ThTiSi (space group P4/nmm, No. 129) was studied in r2SCAN+rVV10, where its volume of the unit cell equals 130.0 Å³, its number of formula units Z equals 2 and its volume per atom equals 21.66 Å³. Within PET-OMat-S (machine-learned potential), CoIn2 (space group Fm-3m) is found to have a unit cell volume (Z = 4) of 239.1 Å³. Within r2SCAN+D4, rhombohedral BiI3 (space group R-3) is found to have a unit cell volume (hexagonal axes) of 1060 Å³ and a number of formula units Z of 6. Within DFT-r2SCAN, ZnIn2Ga2O7 (space group P6_3/mmc, No. 194) is found to have a unit cell volume (Z = 2) of 287.5 Å³ and a volume per atom of 11.98 Å³. MnCoPtAl (space group F-43m, No. 216) was studied in SevenNet-l3i5 (machine-learned potential), where its volume of the unit cell equals 213.5 Å³, its number of atoms in the cell equals 16 and its volume per atom equals 13.34 Å³. Within DFT-r2SCAN, K4Ag(CO3)2F2 (space group Cmce, No. 64) is found to have a unit-cell volume (60 atoms) of 934.8 Å³. Within r2SCAN+U, SrMn2O4 (space group P2_1/m, No. 11) is found to have a unit-cell volume of 186.3 Å³ and a number of atoms in the cell of 14. Fe3Co (space group Cmme, No. 67) was studied in DFT-r2SCAN, where its unit cell volume (16 atoms) equals 184.8 Å³ and its volume per atom equals 11.55 Å³.